Within r2SCAN, tetragonal CuCd2GaS4 (space group I-42m) is found to have a unit cell volume (Z = 2) of 348.3 Å³ and a volume per atom of 21.77 Å³.

Within r2SCAN+rVV10, ZnAs2 (space group I4122) is found to have a unit cell volume of 253.1 Å³ and a number of formula units Z of 4.